## aluminum antimonide, ε$_{biax}$ = -3.6% in the (001) plane, all other strains zero
rSCAN results
calculated energy band gap: 1.21 eV
experiment: unstrained AlSb (F-43m): band gap 1.6 eV (300 K)

## orthorhombic CaRhB$_4$ (Cmmm)
DFT-r2SCAN results
unscreened plasma energy of the conduction electrons: 2.89 eV
minimum principal-axis bare plasma energy ħω_p,min: 2.68 eV
lowest plasmon energy: 19.64 eV
absorptance averaged over the solar spectrum in the opaque limit: 57 %
luminous transmittance of a 10 nm thick film: 29 %
spectral width of the hyperbolic regime: 0.00 eV

## M-yttrium tantalate, point defect $\mathrm{Ta_{Y}}$, in the growth environment that most promotes this defect
r2SCAN with HSE06 band edges results
defect formation energy of the +2 charge state for E$_F$ at the valence band edge: -6.65 eV
defect formation energy of the +1 charge state for E$_F$ at the valence band edge: -2.67 eV
defect formation energy of the 0 charge state for E$_F$ at the valence band edge: 2.33 eV
defect formation energy of the -1 charge state for E$_F$ at the valence band edge: 7.40 eV
defect formation energy of the -3 charge state for E$_F$ at the valence band edge: 18.64 eV
defect formation energy of the -4 charge state for E$_F$ at the valence band edge: 23.95 eV

## amorphous SiN (atomic ratio Si:N = 42.9:57.1), point defect $\mathrm{Ru_{i}}$, averaged over sites, E$_F$ = E$_{VBM}$, μ_Ru from hcp Ru
DFT-r2SCAN results
remark: the same calculation in HSE06 failed its lab check in oxides; a learned potential made the glass
formation energy in charge state +3: 2.65 eV
formation energy in charge state +2: 2.12 eV
formation energy in charge state +1: 2.60 eV
formation energy in charge state 0: 3.99 eV